compound; symmetry; functional; result
PbC12N4H10Cl2; P-1; r2SCAN+rVV10; "mean net atomic charge of Pb from Bader analysis 1.32 e; mean net atomic charge of C from Bader analysis 0.29 e; mean net atomic charge of N from Bader analysis -1.08 e; mean net atomic charge of H from Bader analysis 0.10 e; mean net atomic charge of Cl from Bader analysis -0.70 e"
Fe2P3S; Pm; DFT (r2SCAN); "mean net atomic charge of Fe from Bader analysis 0.50 e; mean net atomic charge of P from Bader analysis -0.14 e; mean net atomic charge of S from Bader analysis -0.56 e"